DFT results

We ran r²SCAN-L on cubic CaCu₂In in Fm3̄m and found that its volume of the unit cell (16 atoms) is 296.8 Å³.
When Nb3Ru2Au in P4/mmm is calculated with r²SCAN, the volume of the unit cell (6 atoms) is 98.94 Å³.
When orthorhombic InB₃O₆ in Ibam is calculated with r²SCAN, the volume of the unit cell is 370.0 Å³ and the number of atoms in the cell is 40.
We ran LDA on rhombohedral K₂PbSnCl₆ in R3 and found that its volume of the unit cell (hexagonal axes, Z = 3) is 887.9 Å³.
We ran r²SCAN on HfRuPt2 in P4/mmm and found that its volume of the unit cell is 62.48 Å³ and its number of atoms in the cell is 4.
When orthorhombic InGa₄P₂As₃ in Imm2 is calculated with PET-OMat-S (machine-learned potential), the volume of the unit cell is 472.4 Å³ and the number of atoms in the cell is 20.
We ran r²SCAN-L on Be4Se3O in Amm2 and found that its volume of the unit cell (Z = 2) is 238.7 Å³.
We ran PBEsol on AuAgIn in F-43m and found that its volume of the unit cell is 259.0 Å³ and its number of formula units Z is 4.